DFT results

AlWMoNi (F-43m) by DFT (PBEsol) => volume of the unit cell 223.7 Å³, number of atoms in the cell 16
ordered K₂AgAuSe₀.₅S₁.₅ (Imm2) by DFT (PBEsol) => volume of the conventional unit cell (24 atoms) 597.9 Å³
Sr₂NbTiO₆ (P4/mmm) by CHGNet 0.3.0 (machine-learned potential) => cell volume V 130.2 Å³, number of atoms in the cell 10
Mg2Zn3S4Se (R3m) by PET-OMAD-S (machine-learned potential) => cell volume V (hexagonal axes, 30 atoms) 634.2 Å³
BiYO₂Te (I4mm) by PBE+D3(BJ) => cell volume V (10 atoms) 193.6 Å³
Pb₁₆Ti₇GeO₃₂ (Cm) by r2SCANh => cell volume 1989 Å³, number of atoms in the cell 112, volume per atom 17.76 Å³
SnCuO₂ (P4mm) by PBE+D3(BJ) => unit cell volume (Z = 1) 60.44 Å³, volume per atom 15.11 Å³
TiSn₃O₈ (P3m1) by MACE-MPA-0 (machine-learned potential) => volume of the unit cell 344.5 Å³, number of atoms in the cell 12
Mo₂Co (Fm-3m) by AM05 => unit cell volume 180.8 Å³, number of formula units Z 4
CsLiSnCl6 (P312) by rev-vdW-DF2 => cell volume (9 atoms) 290.7 Å³
NaGa₂VO₆ (C2/c) by r2SCAN meta-GGA => unit cell volume 528.0 Å³, number of formula units Z 4
CaIr₂Zn₉ (I4₁/amd) by r2SCAN meta-GGA => unit cell volume 755.5 Å³, number of formula units Z 4
InSn (P63/mmc) by DFT-LDA => unit-cell volume (4 atoms) 110.1 Å³
Cs₂PdC₂ (P-3m1) by r2SCAN+rVV10 => volume of the conventional unit cell 143.2 Å³, number of formula units Z 1
Zn₃SnS₄ (P4/mmm) by DFT-LDA => volume of the conventional unit cell 138.8 Å³, number of atoms in the cell 8
LaRuGe (Cmcm) by r2SCAN meta-GGA => volume of the conventional unit cell (Z = 4) 266.5 Å³
MgZnGeSiP₄ (I-4) by r2SCAN+D3(BJ)-ATM => volume of the conventional unit cell 323.4 Å³, number of formula units Z 2, volume per atom 20.21 Å³
Li₂N₃Br (P4/mbm) by optB88-vdW => unit cell volume 177.5 Å³, number of formula units Z 2, volume per atom 14.79 Å³
Ag₂InTaO₅ (P4mm) by r2SCAN meta-GGA => unit cell volume 130.0 Å³, number of formula units Z 1
Ni4Ga3Ge (P4/mmm) by HSE06 hybrid DFT => unit cell volume (Z = 1) 96.91 Å³
SrSc₂HfO₆ (P-6m2) by r2SCAN meta-GGA => cell volume 141.9 Å³, number of atoms in the cell 10
Cu₃AgZn (C2/c) by PET-OMat-S (machine-learned potential) => unit cell volume (20 atoms) 269.9 Å³
CdHgSe2 (R3m) by optPBE-vdW => unit-cell volume (hexagonal axes) 737.5 Å³, number of atoms in the cell 24, volume per atom 30.73 Å³
Al3Cu3SeS5 (P31m) by HSE06 hybrid DFT => unit cell volume (12 atoms) 204.4 Å³